DFT results

formula	space group	functional	result
BaSr2In4O9	#155	SevenNet-l3i5 (machine-learned potential)	cell volume V (hexagonal axes, 48 atoms) 745.1 Å³
Cs5HoTe4	#115	PBE	cell volume V (Z = 2) 1220 Å³
LaGe	Cmcm	r2SCAN	cell volume V 431.0 Å³; number of atoms in the cell 16
CsAlSe2	C2/c	SCAN	cell volume V (16 atoms) 549.0 Å³; volume per atom 34.31 Å³
CaBi2S4	#166	r2SCAN+rVV10	cell volume V (hexagonal axes, 21 atoms) 532.6 Å³
TaVSi2Sb2	#99	PBEsol	cell volume V (6 atoms) 101.7 Å³
InAl3PSb3	#160	PET-MAD-S 1.6 (machine-learned potential)	cell volume V (hexagonal axes) 683.6 Å³; number of formula units Z 3; volume per atom 28.48 Å³
Y2Cr2S5	P21/c	r2SCAN+rVV10	cell volume V (Z = 8) 1423 Å³